Calculated properties

## La8Cu2Al (C2/m)
r2SCAN results
E_form: -0.1 eV atom⁻¹

## BaPbO2 (P4/mmm)
LDA results
E_form: -2.1 eV atom⁻¹

## Cs3LaNd2Se6 (C2/m)
r2SCAN+rVV10 results
E_form: -2.1 eV atom⁻¹

## Cs2PdS2 (Immm)
r2SCAN results
E_form: -1.1 eV atom⁻¹

## ScRuPdGa (F-43m)
r2SCAN results
E_form: -0.7 eV atom⁻¹

## FeRh2In (Fm-3m)
BLYP results
remark: doubtful: it includes the strain energy of another functional's geometry
E_form: -0.1 eV atom⁻¹

## Bi2In2Te5 (P-3m1)
vdW-DF-cx results
E_form: -0.2 eV atom⁻¹

## MoBrCl3 (P-1)
r2SCAN+U+rVV10 results
E_form: -0.9 eV atom⁻¹